Computed values

At the DFT (r2SCAN) level, MgAs2 [I4122] shows a formation energy of -0.43 eV per atom. At the DFT (r2SCAN) level, Ba3Zn4 [Cmcm] shows a formation energy of -0.17 eV per atom. According to r²SCAN+D3(BJ)-ATM, Cd3HgS2Se2 [R3m] has a formation energy of -0.66 eV per atom. At the MACE-MPA-0 (machine-learned potential) level, Rb3NaCuI5 [Imm2] shows a formation energy of -1.25 eV per atom. According to DFT (r2SCAN), hexagonal ScFrS2 [P63/mmc, No. 194] has a formation energy of -1.94 eV per atom. At the DFT (r2SCAN) level, trigonal Al4Ga2Pt3 [P-3m1, No. 164] shows a formation energy of -0.86 eV per atom. At the DFT (r2SCAN) level, monoclinic Sr5Ba2 [C2/c, No. 15] shows a formation energy of -0.05 eV per atom. At the vdW-DF-cx level, rhombohedral InSiSe3 [R-3, No. 148] shows a formation energy of -0.48 eV per atom. At the DFT (r2SCAN) level, PbGe4O9 [C2] shows a formation energy of -1.74 eV per atom. According to DFT (r2SCAN), tetragonal La4ON2 [I4/mmm, No. 139] has a formation energy of -1.73 eV per atom. When YB4 (P4/mbm) is measured, the formation enthalpy is -261.7 kJ/mol (UB4 type, 298 K, reaction calorimetry with Pt). According to revPBE+D3, YB4 [P4/mbm] has a formation energy of -0.66 eV per atom. At the DFT (r2SCAN) level, a disordered solid solution of ZnxPt1−xO (x = 0.625) [P63mc, No. 186] (remark: The cell didn't keep the structure that is given, since its atoms moved up to 1.5 Å from their sites, the atoms of one kind of site moved 0.52 Å together and it was strained by 6%, so its values are those of a distorted form) shows a formation energy of -0.98 eV per atom. According to r²SCAN+U, hexagonal Mo3Ni2O8 [P63mc, No. 186] has a formation energy of -1.67 eV per atom. According to PET-MAD-S 1.6 (machine-learned potential), Pb4ZnSeTe4 [Cm] has a formation energy of -0.50 eV per atom. At the DFT (r2SCAN) level, tetragonal AuPdH [P4/mmm, No. 123] shows a formation energy of -0.01 eV per atom. Measurements on Co2Si (Pnma) find a formation enthalpy of -27.6 kcal/mol (Co2Si type, orthorhombic). According to BLYP, orthorhombic dicobalt silicide has a formation energy of -0.24 eV per atom. At the DFT (r2SCAN) level, monoclinic RhLaCaGe2 [C2/m, No. 12] shows a formation energy of -0.82 eV per atom. According to DFT (r2SCAN), tetragonal AgHf2ScN [P4/mmm, No. 123] has a formation energy of -0.86 eV per atom. At the DFT (PBEsol) level, hexagonal AlTi5 [P-62m, No. 189] shows a formation energy of -0.16 eV per atom. According to WC, monoclinic Sn2SrBaS4 [P2/m, No. 10] has a formation energy of -1.40 eV per atom. According to r²SCAN+rVV10, orthorhombic NaK2SbSeS3 [Pnma, No. 62] has a formation energy of -0.98 eV per atom. According to DFT (r2SCAN), TiNiRhGa [F-43m] has a formation energy of -0.70 eV per atom. At the r²SCAN+U level, rhombohedral Ta3HfCu3O11 [R-3c, No. 167] shows a formation energy of -2.63 eV per atom. According to DFT (r2SCAN), orthorhombic SnMg [Pmmn, No. 59] has a formation energy of -0.07 eV per atom.